{"compound": "ThAl3", "space_group": "No. 194", "method": "r2SCAN+rVV10", "total magnetic moment [μB/formula unit]": 0.00}
{"compound": "Zr5GaSn3", "space_group": "No. 193", "method": "r2SCAN", "total magnetic moment [μB/formula unit]": 0.00}
{"compound": "Na3SbTe4", "space_group": "No. 215", "method": "PBE", "total magnetic moment [μB/formula unit]": 0.00}
{"compound": "LaNbSn2", "space_group": "I41/amd", "method": "r2SCAN", "total magnetic moment [μB/formula unit]": 0.00}
{"compound": "TiCrN2", "space_group": "No. 123", "method": "PBEsol", "remark": "other calculations of this phase find no net moment", "total magnetic moment [μB/formula unit]": 2.42}
{"compound": "Eu(OH)Cl", "space_group": "No. 160", "method": "r2SCAN+rVV10", "total magnetic moment [μB/formula unit]": 7.0}
{"compound": "Ni23Ge6Se4", "space_group": "Cm", "method": "r2SCAN+rVV10", "total magnetic moment [μB/formula unit]": 0.11}
{"compound": "Ba2CuS3", "space_group": "No. 174", "method": "PW91", "remark": "another spin order may be lower", "total magnetic moment [μB/formula unit]": 0.87}
{"compound": "Co2Ni2GeSi", "space_group": "P4mm", "method": "WC", "remark": "another spin order may be lower", "total magnetic moment [μB/formula unit]": 0.69}
{"compound": "MoBr2F", "space_group": "C2/c", "method": "r2SCAN+U+rVV10", "total magnetic moment [μB/formula unit]": 0.00}
{"compound": "Zr2CrMn2Fe", "space_group": "No. 12", "method": "SOGGA", "remark": "doubtful; another spin order may be lower", "total magnetic moment [μB/formula unit]": 2.69}
{"compound": "CuInGe2P4", "space_group": "No. 7", "method": "r2SCAN", "total magnetic moment [μB/formula unit]": 0.00}
{"compound": "BaMg2Sb2", "space_group": "No. 164", "method": "r2SCAN+rVV10", "total magnetic moment [μB/formula unit]": 0.00}
{"compound": "TaMnRh2", "space_group": "P4/mmm", "method": "BEEF-vdW", "remark": "another spin order may be lower", "total magnetic moment [μB/formula unit]": 3.57}
{"compound": "Ti6CrSb2", "space_group": "No. 189", "method": "r2SCAN", "total magnetic moment [μB/formula unit]": 0.00}
{"compound": "Ti2Mn3Al", "space_group": "C2/m", "method": "r2SCAN", "remark": "the magnetic order is undecided", "total magnetic moment [μB/formula unit]": 1.29}
{"compound": "VOF3", "space_group": "Cmcm", "method": "r2SCAN+U+rVV10", "total magnetic moment [μB/formula unit]": 0.00}
{"compound": "BaCa9Ir20", "space_group": "P-3m1", "method": "r2SCAN", "total magnetic moment [μB/formula unit]": 0.00}
{"compound": "Ag2RhSiSe5", "space_group": "No. 12", "method": "HSE06+D3", "total magnetic moment [μB/formula unit]": 0.00}
{"compound": "Ni3Pd", "space_group": "P-6m2", "method": "SCAN", "remark": "another spin order may be lower", "total magnetic moment [μB/formula unit]": 2.69}
{"compound": "ReSeS", "space_group": "F-43m", "method": "r2SCAN+rVV10", "total magnetic moment [μB/formula unit]": 0.00}
{"compound": "Ca2NiO3F", "space_group": "No. 129", "method": "LDA", "remark": "another spin order may be lower", "total magnetic moment [μB/formula unit]": 0.91}
{"compound": "SnWO4", "space_group": "No. 15", "method": "HSE06", "total magnetic moment [μB/formula unit]": 0.00}
{"compound": "LiZrPtGa", "space_group": "F-43m", "method": "HSE06", "total magnetic moment [μB/formula unit]": 0.00}